Computed values

DFT-PBEsol predicts that InSnO2 in R-3m has a unit-cell volume (hexagonal axes, Z = 3) of 189.0 Å³ and a volume per atom of 15.75 Å³.

DFT-r2SCAN gives cubic In2Ni2O7 in No. 227 a unit-cell volume (Z = 8) of 882.6 Å³.

EAM (force field) gives MgPb in Pmma (remark: doubtful: it relaxed to a cell whose proportions differ from the given one's by over 8%) a unit cell volume of 102.7 Å³ and a number of formula units Z of 2.

PET-OMAD-S (machine-learned potential) gives orthorhombic In3B2As5 in No. 44 a volume of the conventional unit cell of 428.2 Å³ and a number of formula units Z of 2.

DFT-r2SCAN gives tetragonal Ir2KSi2 in No. 139 a unit cell volume of 186.1 Å³ and a number of formula units Z of 2.

PET-OMat-S (machine-learned potential) gives orthorhombic SnCdAsP in No. 24 a unit cell volume of 445.5 Å³ and a number of formula units Z of 4.

EAM (force field) gives tetragonal PdCoFe2 in No. 139 a unit cell volume (Z = 2) of 99.94 Å³.

SevenNet-0 (machine-learned potential) gives monoclinic Sn2TlAl3La3 in No. 8 a unit-cell volume of 494.6 Å³, a number of formula units Z of 2 and a volume per atom of 27.48 Å³.

PET-OMat-S (machine-learned potential) gives orthorhombic PtSb4 in No. 68 a volume of the unit cell of 512.5 Å³, a number of formula units Z of 4 and a volume per atom of 25.62 Å³.

DFT-PBE predicts that Cs5RbBr6 in P2/m has a unit-cell volume (12 atoms) of 497.8 Å³.

BLYP predicts that monoclinic Ga3In2AgS4Se4 in No. 3 has a unit cell volume of 394.0 Å³, a number of formula units Z of 1 and a volume per atom of 28.14 Å³.

DFT-r2SCAN gives Rb2Mg(H2P2O7)2·2H2O in P-1 a unit cell volume of 370.4 Å³, a number of formula units Z of 1 and a volume per atom of 11.95 Å³.

DFT-r2SCAN predicts that hexagonal In3CoSc3Ge2 in No. 189 has a cell volume V (Z = 1) of 172.8 Å³.

PET-OMat-S (machine-learned potential) predicts that cubic CuPt6Sb in No. 225 has a unit cell volume (32 atoms) of 506.1 Å³.

DFT-r2SCAN gives tetragonal CuLiPb2S2F2 in No. 115 a conventional cell volume (Z = 1) of 137.8 Å³ and a volume per atom of 17.22 Å³.

rev-vdW-DF2 predicts that marcasite FeS2 in No. 58 has a unit cell volume (6 atoms) of 80.69 Å³.